Simulation summary

compound, space group, system, method, formation energy [eV/atom], measured
GaAlSnO5, C2/m, -, DFT-HSE06, -2.18, -
PbGeSe2, P4/mmm, -, PW91, -0.34, -
LiScRhBi, F-43m, -, DFT-r2SCAN, -0.71, -
orthorhombic NaClO4, Cmcm, -, PBE0, -0.56, formation enthalpy -378 kJ/mol
Hf4Sn3B4, P-6m2, -, DFT-r2SCAN, -0.69, -
LaB3O6, C2/c, no spin, DFT-PBE, -2.75, -
cubic potassium hexaiodoplatinate, -, -, r2SCAN+rVV10, -0.86, -
K4Mn3F12, I4/mmm, -, r2SCAN+U, -2.98, -